Simulation summary

Mg8In2Ga in C2/m by r²SCAN (remark: metallic, and in good metals electrons carry most of the heat) → bulk over shear modulus 2.19, longitudinal sound speed 4.58 km/s, transverse sound speed 2.44 km/s, mean sound speed 2.73 km/s, Debye temperature 291 K, minimum lattice thermal conductivity 0.68 W/(m K)
CaPdPb in P-62m by r²SCAN → field gradient Vzz (Ca) 0.74 ×10²¹ V/m², field gradient's asymmetry (Ca) 0.15, quadrupole coupling size (Ca) 0.733 MHz, highest NQR line (Ca) 0.157 MHz, field gradient Vzz (Pb) -27.6 ×10²¹ V/m², field gradient's asymmetry (Pb) 0.35
Ca5La in P4/mmm by r²SCAN → daylight through a 10 nm film 55 %, width of hyperbolic range 0.00 eV, mean interband ε2 from 800 to 2500 nm 31
Sc3Sn2N4 in R-3m by PBEsol → energy of formation -0.92 eV per atom
ScMn2Pd5 in I4/mmm by r²SCAN → bulk modulus 149 GPa
HfVSe4 in P-3m1, (2,2) superlattice by HSE06+D3(BJ) → density of states within about 0.4 eV of the Fermi level 0.214 states/eV per atom, spin polarisation near the Fermi level 84.38 %, largest spin moment on one atom 1.376 μB
Pa(SO4)2Cl in P-3m1 by r2SCAN shifted to the HSE06 gap → onset of direct absorption at 1 per μm 3.36 eV, theoretical onset above band gap 0.16 eV, onset of direct absorption at 10 per μm 3.55 eV, direct absorption at 589 nm 0.00 per μm, efficiency of an ideal solar cell 0.5 μm thick by direct absorption 1.8 %
BeZnSn2As4 in I-4, point defect Pb_Sn (site 1 of 2), substitution level 1/10 by HSE06 → theoretical widest gap near the Fermi level 0.996 eV, theoretical gap between filled and empty levels 0.996 eV
Zn2P2S7 in C2, at 600 K by r²SCAN → frequency below which heat is carried in 100 nm grains (50%) 43 cm-1, frequency below which heat is carried in 100 nm grains (90%) 74 cm-1
Ni12Ga3Sn in P4/mmm by r²SCAN → states at the Fermi level 0.56 per eV per atom
NaLi2US4 in I-4m2 by r²SCAN → electrons per atom (filled shells, U 6d) 2.7, electrons per atom (filled shells, U 5f) 2.9, band centre from the valence band top (filled shells, U 5f) -0.83 eV, electrons per atom (filled shells, S 3p) 4.7, band centre from the valence band top (filled shells, S 3p) -1.85 eV
C12H10MgO5S in C2/c, point defect N_O, at (0.02, 0.24, 0.97), Wyckoff 8f, μ_i from equilibrium with the crystal's decomposition phases by r2SCAN+rVV10 with HSE06 band edges → formation energy with Fermi level at valence band top (charge 0) 3.18 eV, formation energy with Fermi level at valence band top (charge -1) 4.80 eV
LaCrO3 (100) [Pnma]/CdTe (110) [F-43m] stack by r2SCAN+rVV10 with HSE06 band edges → valence offset (film less substrate) -1.37 eV, conduction offset (film less substrate) 1.75 eV
Ag2Ga2Te3Se in C2 by HSE06+SOC → undoped conductivity over relaxation time (600 K) 4.7e-05 ×10¹⁸ per Ω m s, undoped conductivity over relaxation time (900 K) 0.0035 ×10¹⁸ per Ω m s
TiVCo2 in P4/mmm by r²SCAN → site moments (Ti) -0.32 μB, site moments (V) 0.87 μB, site moments (Co) 1.42 μB
Zn2Cr7Se3S6 in P-31m by r2SCAN+U → shear modulus 44 GPa, Young's modulus 113 GPa
amorphous Al0.9Er0.1O1.5 on GaN by dielectric-dependent PBE0 (remark: a learned potential made the glass; 4f levels left out) → theoretical insulator gap 7.152 eV
MoO2F in Cm by r2SCAN+U → states at the Fermi level per eV per atom of its element (Mo 4d) 0.32, states at the Fermi level per eV per atom of its element (O 2p) 0.074, states at the Fermi level per eV per atom of its element (F 2p) 0.011
GeSb2Se4 in R-3m, Sb vacancy, in the growth that favours it most by r2SCAN+rVV10 with HSE06 band edges (remark: Its formation energy is below zero at every Fermi level, so either the crystal takes up this defect in bulk, or a competing phase that would limit it isn't listed) → formation energy with Fermi level at valence band top (charge 0) -0.31 eV, formation energy with Fermi level at valence band top (charge -1) -0.31 eV, formation energy with Fermi level at valence band top (charge -2) -0.31 eV, formation energy with Fermi level at valence band top (charge -3) -0.30 eV
Mn2GaCrO6 in P1 by r2SCAN+U → shear modulus 76.3 GPa, Young's modulus 204 GPa, Poisson ratio 0.33, density 5.45 g/cm³, hydrostatic bulk modulus 202 GPa, universal anisotropy index 0.64
Ca2MgIn in P4/mmm by r²SCAN (remark: metallic, and in good metals electrons carry most of the heat) → bulk over shear modulus 1.37, longitudinal sound speed 4.54 km/s, transverse sound speed 2.76 km/s, mean sound speed 3.05 km/s, Debye temperature 295 K, minimum lattice thermal conductivity 0.59 W/(m K)
ZnInGaTe2Se2 in P1 by r2SCAN and r2SCAN+rVV10 (remark: signs depend on the cell's orientation) → ions' part of the Pockels coefficient (r52) -0.67 pm/V, ions' part of the Pockels coefficient (r41) -0.73 pm/V, ions' part of the Pockels coefficient (r63) -0.19 pm/V, ions' part of the Pockels coefficient (r43) -0.51 pm/V, ions' part of the Pockels coefficient (r22) -0.39 pm/V, ions' part of the Pockels coefficient (r32) -0.15 pm/V
Sn2GePb5 in Pm, (001) biaxial strain, ε_∥ = +4.5%, ε_⊥ = 0 by PBEsol → lowest optical phonon at the zone centre (negative if imaginary) 19.00 cm⁻¹
rutile CoF2 by r2SCAN+U → distance to the next valence band of its spin 0.03 eV